| crystal | symmetry | system | functional | result |
|---|---|---|---|---|
| LaCrCl2F4 | I4/mmm | +1% (001) biaxial strain | DFT-PBEsol | mean atomic volume 23 Å³/atom |
| CoPO4 | Pnma | - | r²SCAN+U shifted to the HSE06 gap | lowest photon energy with direct absorption coefficient α_dir ≥ 1 μm⁻¹ 3.00 eV; computed energy difference ΔE (absorption onset minus band gap) 0.08 eV; lowest photon energy with direct absorption coefficient α_dir ≥ 10 μm⁻¹ 3.12 eV; linear absorption coefficient (direct transitions, 589 nm) 0.00 per μm; ideal solar cell efficiency for a 0.5 μm thick absorber with direct absorption only 4.7 % |
| K2Cu3ZnF12 | R-3m | - | DFT-HSE06 | computed Eg (one spin channel) 2.05 eV |
| Sc3Ga3Al | C2/m | - | DFT-r2SCAN | normalized volume derivative of the magnetic moment, (V/M)(dM/dV) 0.73; bulk modulus B 86.3 GPa |
| HfZrNb4N2 | P21/m | SL with (m, n) = (2, 2) | DFT-r2SCAN | formation energy per atom -0.9 eV/atom |
| InAl3As4 | I-42m | - | DFT-HSE06 | theoretical density 4.257 g/cc; average nearest-neighbor distance 2.480 Å; length of lattice vector a 5.784 Å; mean Al–neighbor distance (4 nearest neighbors) 2.466 Å |
| V2RhAl2 | I4/mmm | - | DFT-r2SCAN | wavelength at the reflectance minimum 390 nm; reflectance at the local minimum of the reflection spectrum 44 % |
| Au3BiTe4 | C2/m | - | DFT-r2SCAN | formation energy per atom -0.1 eV/atom |